Calculated properties

| crystal | space group | theory | result |
|---|---|---|---|
| orthorhombic KLiNaRbTe2 | Pmm2 | HSE06 | unit cell volume 204.7 Å³; number of atoms in the cell 6; volume per atom 34.12 Å³ |
| orthorhombic AlCaCu5Ga | Cmcm | PET-OMat-S (machine-learned potential) | conventional cell volume (Z = 4) 479.5 Å³ |
| monoclinic rubidium zinc phosphate | P2_1 | r2SCAN | volume of the unit cell 428.4 Å³; number of formula units Z 4 |
| hexagonal C2GaW3 | P6_3/mmc | PET-OMat-S (machine-learned potential) | cell volume V 150.9 Å³; number of atoms in the cell 12; volume per atom 12.58 Å³ |